Calculated properties

DFT (r2SCAN) run on Sc₄Sb₂AsTe (P2/m) finished: unit cell volume (Z = 1) = 193.2 Å³
r2SCAN+D3(BJ) run on RbCl (Pm-3m) finished: unit cell volume (Z = 1) = 59.16 Å³, volume per atom = 29.58 Å³
DFT (r2SCAN) run on BeAlBS₄ (I-4) finished: unit cell volume = 237.3 Å³, number of atoms in the cell = 14, volume per atom = 16.95 Å³
PET-OMAD-S (machine-learned potential) run on Mn3Ni (Pm-3m) finished: unit cell volume = 40.77 Å³, number of atoms in the cell = 4, volume per atom = 10.19 Å³
DFT (r2SCAN) run on LiBaP₇ (Ama2) finished: unit cell volume = 900.4 Å³, number of formula units Z = 4, volume per atom = 25.01 Å³
DFT-PBEsol run on Sr2PbTiO6 (I4/m) finished: unit cell volume = 262.5 Å³, number of atoms in the cell = 20
DFT-PBEsol run on VWTa₂Ge₂Si₆ (I4mm) finished: unit cell volume (Z = 2) = 338.6 Å³, volume per atom = 14.11 Å³
MACE-MPA-0 (machine-learned potential) run on RuNiGeSi (Pm) finished: unit cell volume = 109.7 Å³, number of formula units Z = 2
PET-OMat (a learned potential that was trained on PBE), at its own relaxed structure and not DFT's run on rock-salt AgBr (Fm-3m) finished: unit cell volume = 198.8 Å³, number of formula units Z = 4
PET-OMAD-S (machine-learned potential) run on CdHgZn₂S₄ (I-4) finished: unit cell volume = 350.1 Å³, number of atoms in the cell = 16, volume per atom = 21.88 Å³
DFT-PBEsol run on Mg₂YNi (Cmcm) finished: unit cell volume (Z = 4) = 322.4 Å³
DFT-PBEsol run on CrCo₃ (Pm-3m) finished: unit cell volume (4 atoms) = 40.36 Å³
DFT (r2SCAN) run on TiCoB4 (Pbam) finished: unit cell volume (Z = 4) = 192.7 Å³
DFT (r2SCAN) run on LuNiAs (P-62m) finished: unit cell volume (Z = 3) = 148.3 Å³
DFT (r2SCAN) run on NbW3Ni2Al6 (R3m) finished: unit cell volume (hexagonal axes) = 500.3 Å³, number of formula units Z = 3
HISS run on cesium bromodichloride (R-3m) finished: unit cell volume (hexagonal axes) = 407.6 Å³, number of atoms in the cell = 12
DFT (r2SCAN) run on Ca₂Pd₂Zn (C2/m) finished: unit cell volume (10 atoms) = 212.1 Å³
r2SCAN+rVV10 run on vacancy-ordered double perovskite caesium zirconium chloride finished: unit cell volume (36 atoms) = 1097 Å³
DFT (r2SCAN) run on ordered Mg₀.₅Cd₀.₅Se (I-42d) finished: unit cell volume = 440.1 Å³, number of atoms in the cell = 16
DFT-PBEsol run on KNaTe (Pnma) finished: unit cell volume = 396.3 Å³, number of atoms in the cell = 12, volume per atom = 33.03 Å³
DFT (r2SCAN) run on Fe7Ga (I4/mmm) finished: unit cell volume = 189.6 Å³, number of formula units Z = 2, volume per atom = 11.85 Å³
DFT-PBEsol run on Zr₂Tc₂C₃ (C2/m) finished: unit cell volume (Z = 2) = 174.7 Å³
DFT (r2SCAN) run on SrBe(CN₂)₂ (I-42d) finished: unit cell volume (Z = 4) = 392.0 Å³
DFT-PBEsol run on lutetium orthoniobate (P-4m2) finished: unit cell volume (6 atoms) = 66.33 Å³